Computed values

crystal  symmetry  method  calculated non-polar reference's band gap [eV]
Gd$_{3}$AlO$_{6}$  Cmc2$_{1}$, No. 36  DFT (r2SCAN)  4.28
Zn3CrN4  Pmn21  DFT (r2SCAN)  0.39